| Compound | Symmetry | Theory | 2p-projected electron count per C site in the occupied bands | Centroid of the occupied C 2p PDOS (E_VBM = 0) [eV] | 1s-projected electron count per H site in the occupied bands | Centroid of the occupied H 1s PDOS (E_VBM = 0) [eV] | 2p-projected electron count per O site in the occupied bands | Centroid of the occupied O 2p PDOS (E_VBM = 0) [eV] |
|---|---|---|---|---|---|---|---|---|
| monoclinic C₇H₈N₂O | P2₁ | r2SCAN+rVV10 | 2.7 | -4.81 | 0.6 | -6.44 | 4.8 | -3.26 |